Formula & Symmetry & Method & Remark & Result \\
\hline
a-SiBaON (31.3 at.% Si, 10.4 at.% Ba, 28.5 at.% O and 29.7 at.% N) & - & r2SCAN+rVV10 & a learned potential made the glass & vibrational contribution to the entropy at 300 K 1.92 k_B per atom; ZPE 95.1 meV atom⁻¹ \\
monoclinic Ga$_{3}$CuY$_{3}$ & C2/m, #12 & r2SCAN meta-GGA & - & energy above the ground-state hull 15 meV atom⁻¹; cohesive energy (E$_{coh}$) 4.21 eV/atom; Fermi-level density of states 0.45 per eV per atom; γ$_{band}$ 7.49 mJ/(mol K²); volumetric mass density 5.89 g cm⁻³ \\
RuInAs2 & Pmn21 & PET-MAD, harmonic, on a structure that the potential relaxed and DFT didn't & - & upper-to-lower edge frequency ratio of the lowest phonon band gap (machine-learning potential, 1 if no gap) 1; zero-point energy from a machine-learned potential 30.7 meV atom⁻¹; vibrational entropy at 298 K by a learned potential 141.6 J/(mol K) \\
LaTaO4 & C2/c & r2SCAN, quasi-harmonic to first order, at constant pressure, with the electrons' part, if any & - & C$_{p}$(300 K) from r2SCAN 118.8 J/(mol K) \\
tetragonal BiPd$_{2}$Ba$_{5}$ & I4/mcm, #140 & r2SCAN meta-GGA & - & energy above the ground-state hull 37 meV atom⁻¹; cohesive energy (E$_{coh}$) 3.25 eV/atom; Fermi-level density of states 0.85 per eV per atom; γ$_{band}$ 16.00 mJ/(mol K²); volumetric mass density 6.02 g cm⁻³; formation enthalpy with spin-orbit coupling -0.661 eV/atom \\
Y3NiHfN5 & P21/c & PET-MAD, harmonic, on a structure that the potential relaxed and DFT didn't & - & upper-to-lower edge frequency ratio of the lowest phonon band gap (machine-learning potential, 1 if no gap) 1.04; zero-point energy from a machine-learned potential 61.9 meV atom⁻¹; vibrational entropy at 298 K by a learned potential 200 J/(mol K) \\
W-Mo metallic glass (36 at.% Mo, balance W) & - & r2SCAN meta-GGA & a learned potential made the glass; some cells are partly ordered & vibrational contribution to the entropy at 300 K 4.38 k_B per atom; ZPE 27.5 meV atom⁻¹ \\
orthorhombic CoScB$_{4}$ & Pbam, #55 & r2SCAN meta-GGA & - & Cv (T = 50 K) 3.6 J/(mol K); Cv (T = 100 K) 24.0 J/(mol K); Cv (T = 200 K) 65.4 J/(mol K); Cv (T = 298 K) 93.6 J/(mol K); Cv (T = 600 K) 130.2 J/(mol K); Cv (T = 1000 K) 141.6 J/(mol K) \\
orthorhombic GeSn$_{2}$SiO$_{8}$ & Cmm2, #35 & r2SCAN meta-GGA & - & lowest q = 0 optical phonon frequency ν$_{opt}$ (minus sign if imaginary) 146.7 cm^-1; average linear CTE at 300 K 4.432 ppm/°C; heat-capacity-weighted average of the mode Grüneisen parameters at 300 K 1.105; molar heat capacity at constant pressure and 300 K 206.5 J/(mol K); entropy (298.15 K) 170.2 J/(mol K) \\
tetragonal Bi$_{8}$Ag$_{3}$Sr$_{4}$ & P$\bar{4}$m2, #115 & r2SCAN+rVV10 & - & energy above the ground-state hull 103 meV atom⁻¹; cohesive energy (E$_{coh}$) 2.99 eV/atom; Fermi-level density of states 0.57 per eV per atom; γ$_{band}$ 20.2 mJ/(mol K²); volumetric mass density 8.55 g cm⁻³; formation enthalpy with spin-orbit coupling -0.510 eV/atom \\
trigonal Ga$_{2}$V$_{4}$CN & P$\bar{3}$m1, #164 & PBEsol+DMFT & - & Sommerfeld coefficient 14.600 mJ/(mol K²) \\
CuAgZn & Imm2 & r2SCAN meta-GGA & - & energy above the ground-state hull 63 meV atom⁻¹; cohesive energy (E$_{coh}$) 2.76 eV/atom; Fermi-level density of states 0.25 per eV per atom; γ$_{band}$ 1.80 mJ/(mol K²); volumetric mass density 9.31 g cm⁻³ \\
tetragonal Ni$_{2}$ZrAs$_{2}$ & I4/mmm, #139 & PBEsol+DMFT & - & Sommerfeld coefficient 6.430 mJ/(mol K²) \\
tetragonal CoRuZrGe & P4/nmm, #129 & PBEsol+DMFT & - & Sommerfeld coefficient 6.060 mJ/(mol K²) \\
tetragonal AlZn$_{3}$Ag$_{12}$ & P4/mmm, #123 & r2SCAN meta-GGA & - & energy above the ground-state hull 26 meV atom⁻¹; cohesive energy (E$_{coh}$) 2.67 eV/atom; Fermi-level density of states 0.28 per eV per atom; γ$_{band}$ 10.6 mJ/(mol K²); volumetric mass density 9.53 g cm⁻³ \\
tetragonal Ir$_{4}$Cr$_{5}$ & I4/mmm, #139 & PBEsol+DMFT & - & Sommerfeld coefficient 42.021 mJ/(mol K²) \\
monoclinic AlInSr & C2/m, #12 & r2SCAN meta-GGA & - & energy above the ground-state hull 15 meV atom⁻¹; cohesive energy (E$_{coh}$) 3.04 eV/atom; Fermi-level density of states 0.24 per eV per atom; γ$_{band}$ 1.71 mJ/(mol K²); volumetric mass density 4.63 g cm⁻³ \\
cubic InMgScY & F$\bar{4}$3m, #216 & r2SCAN meta-GGA & - & energy above the ground-state hull 33 meV atom⁻¹; cohesive energy (E$_{coh}$) 3.44 eV/atom; Fermi-level density of states 0.67 per eV per atom; γ$_{band}$ 6.28 mJ/(mol K²); volumetric mass density 4.63 g cm⁻³ \\
orthorhombic Ni$_{5}$SrP$_{3}$ & Cmcm, #63 & r2SCAN meta-GGA & - & energy above the ground-state hull 0.0 meV atom⁻¹; cohesive energy (E$_{coh}$) 4.68 eV/atom; Fermi-level density of states 0.49 per eV per atom; γ$_{band}$ 10.35 mJ/(mol K²); volumetric mass density 6.52 g cm⁻³ \\
orthorhombic PbLiI$_{3}$ & Cmc2$_{1}$, #36 & r2SCAN+rVV10, harmonic & - & ratio of the frequencies just above and just below the lowest phonon gap in r2SCAN (1 for a gapless spectrum) 1.9; zero-point vibrational energy (ZPVE) from the r2SCAN meta-GGA 19.2 meV atom⁻¹; vib. entropy (298 K, r2SCAN) 256.5 J/(mol K) \\
orthorhombic GaCuPt$_{14}$ & Amm2, #38 & r2SCAN meta-GGA & - & energy above the ground-state hull 52 meV atom⁻¹; cohesive energy (E$_{coh}$) 5.50 eV/atom; Fermi-level density of states 1.29 per eV per atom; γ$_{band}$ 48.6 mJ/(mol K²); volumetric mass density 19.76 g cm⁻³; formation enthalpy with spin-orbit coupling -0.104 eV/atom \\
Rb4TlBr6 & P4/mnc & r2SCAN+rVV10 & - & energy above the ground-state hull 29 meV atom⁻¹; cohesive energy (E$_{coh}$) 2.95 eV/atom; Fermi-level density of states 0.13 per eV per atom; γ$_{band}$ 3.5 mJ/(mol K²); volumetric mass density 4.50 g cm⁻³; formation enthalpy with spin-orbit coupling -1.618 eV/atom \\
a-W-N-Al-Ir (33 at.% N, 13 at.% Al and 13 at.% Ir, balance W) & - & r2SCAN meta-GGA & a learned potential made the glass & DOS(E$_{F}$) 0.37 per eV per atom; bare linear-in-T coefficient of the electronic specific heat 1.05 ×10⁻⁴ k_B/K per atom \\
orthorhombic Ir$_{2}$MnCa$_{2}$ & Immm, #71 & r2SCAN meta-GGA & - & energy above the ground-state hull 0.0 meV atom⁻¹; cohesive energy (E$_{coh}$) 4.78 eV/atom; Fermi-level density of states 0.46 per eV per atom; γ$_{band}$ 5.40 mJ/(mol K²); volumetric mass density 8.33 g cm⁻³; binding energy per atom relative to free atoms (SOC included) 4.48 eV/atom \\